DFT results

Q: What does r2SCAN give for KH3CO (space group P21/m)?
A: The unit cell volume (Z = 2) is 132.6 Å³.